[PET-OMAD-S (machine-learned potential)] PdAgKBr4 (space group Pmmm, #47): conventional cell volume (Z = 1) = 200.1 Å³
[DFT-r2SCAN] Pd21Ge8 (space group I4_1/a, #88): conventional cell volume (Z = 4) = 1739 Å³
[DFT-r2SCAN] B2AsP (space group Pmn2_1, #31): conventional cell volume = 101.1 Å³, number of atoms in the cell = 8, volume per atom = 12.64 Å³
[r²SCAN+U] Cr2Ba3O8 (space group R-3m, #166): conventional cell volume (hexagonal axes) = 611.9 Å³, number of atoms in the cell = 39
[r²SCAN+rVV10] CdCs4As14 (space group C2, #5): conventional cell volume (Z = 2) = 1366 Å³
[GFN1-xTB (tight binding)] Ga3InN3As (space group P3m1, #156): conventional cell volume = 131.0 Å³, number of atoms in the cell = 8
[PET-OMAD-S (machine-learned potential)] half-Heusler MgCuBi (space group F-43m): conventional cell volume = 254.0 Å³, number of formula units Z = 4, volume per atom = 21.17 Å³
[PET-MAD-S 1.6 (machine-learned potential)] Ti2CSi (space group R-3m, #166): conventional cell volume (hexagonal axes) = 156.5 Å³, number of formula units Z = 3, volume per atom = 13.04 Å³
[rVV10] WNbTe4 (space group Amm2): conventional cell volume (12 atoms) = 328.2 Å³, volume per atom = 27.35 Å³
[DFT-PBE] GaInO3 (space group R32, #155): conventional cell volume (hexagonal axes) = 349.4 Å³, number of formula units Z = 6
[PET-OMat-S (machine-learned potential)] TaZrN2 (space group P-3m1, #164): conventional cell volume = 47.09 Å³, number of formula units Z = 1, volume per atom = 11.77 Å³
[SevenNet-0+D3(BJ) (machine-learned potential)] PbCsBr3 (space group I4/mcm, #140): conventional cell volume (Z = 4) = 802.0 Å³